DFT results

Calculations on orthorhombic zinc monoantimonide (space group #61) with PBE yield a cell volume (Z = 8) of 403.5 Å³ and a volume per atom of 25.22 Å³.
Calculations on Cu₂GaAlO₄ (space group #7) with PBE+D4 yield a cell volume of 183.9 Å³ and a number of atoms in the cell of 16.
Calculations on CrMnPt₆ (space group #123) with r2SCAN yield a unit cell volume (8 atoms) of 119.2 Å³ and a volume per atom of 14.90 Å³.
Calculations on RuSi₂ (space group #225) with PBE yield a volume of the unit cell (12 atoms) of 183.0 Å³.
Calculations on InGaAl2O6 (space group R3m) with r2SCAN+D3(BJ) yield a volume of the conventional unit cell (hexagonal axes) of 306.5 Å³ and a number of formula units Z of 3.
With MACE-MPA-0 (machine-learned potential), we obtain for PbSi₄Ge₅ (space group #160) a unit-cell volume (hexagonal axes) of 705.8 Å³, a number of atoms in the cell of 30 and a volume per atom of 23.53 Å³.
Calculations on Nb₂MoAlC₂ (space group #186) with PBEsol yield a unit cell volume (12 atoms) of 153.7 Å³.
With PET-OMAD-S (machine-learned potential), we obtain for silicon carbide (space group #44) a unit cell volume of 127.5 Å³ and a number of formula units Z of 6.
Calculations on LaAu3Si (space group I4mm) with r2SCAN yield a unit cell volume (10 atoms) of 209.8 Å³.
With PET-OMAD-S (machine-learned potential), we obtain for Mg₄ZnCdS₆ (space group #12) a unit-cell volume (Z = 2) of 421.0 Å³.
With PBEsol, we obtain for ZnNi2O4 (space group Fd-3m) a volume of the conventional unit cell (56 atoms) of 543.1 Å³.
With PBEsol, we obtain for BeZn₃STe₃ (space group #160) a unit cell volume (hexagonal axes, 24 atoms) of 580.7 Å³.